Computed values

Ba2VO4 (space group I4/mmm) / r2SCAN+U / effective mass of electrons: 4.70 m0
CaAg(SeO3)2 (space group C2/c) / r2SCAN / effective mass of electrons: 12.00 m0
CdNpCl6 (space group C2/m) / r2SCAN+rVV10 / effective mass of electrons: 33.00 m0
Be2Zn2STe3 (space group P-4m2, No. 115) / PBEsol / effective mass of electrons: 0.20 m0